First-principles data

r2SCAN+D4 gives orthorhombic MoSb3 (space group Cmce, #64) a volume of the unit cell of 733.4 Å³ and a number of atoms in the cell of 32.

PBE gives rhombohedral Ga2AsBi (space group R3m, #160) a volume of the unit cell (hexagonal axes) of 342.6 Å³ and a number of atoms in the cell of 12.

AM05 gives orthorhombic CaTaNO2 (space group Pmc21, #26) a volume of the unit cell (10 atoms) of 125.2 Å³ and a volume per atom of 12.52 Å³.

PET-OMAD-S (machine-learned potential) predicts that W3TaSi8 (space group P2/m) has a volume of the unit cell (Z = 1) of 163.4 Å³.

r2SCAN predicts that tetragonal Li2Ag5In (space group P4/mmm, #123) has a volume of the unit cell (Z = 1) of 137.1 Å³.

PET-MAD-S 1.6 (machine-learned potential) predicts that tetragonal In2AsSb (space group P-4m2, #115) has a volume of the unit cell (4 atoms) of 126.3 Å³ and a volume per atom of 31.57 Å³.

optB88-vdW gives trigonal LaYAl2O6 (space group P-3m1, #164) a volume of the unit cell (10 atoms) of 129.6 Å³.

LDA predicts that trigonal Zr2TiS6 (space group P-31m, #162) has a volume of the unit cell of 178.5 Å³, a number of atoms in the cell of 9 and a volume per atom of 19.83 Å³.

r2SCAN0 gives Sc5Si3 (space group P63/mcm) a volume of the unit cell (Z = 2) of 312.0 Å³.

r2SCAN predicts that YbNi4Ga (space group Cmmm) has a volume of the unit cell of 163.9 Å³ and a number of formula units Z of 2.

LC-ωPBE gives CsRbCu4V2S8 (space group Pm) a volume of the unit cell (16 atoms) of 377.3 Å³.

r2SCAN predicts that PtZnSi (space group Pnma) has a volume of the unit cell of 195.0 Å³ and a number of formula units Z of 4.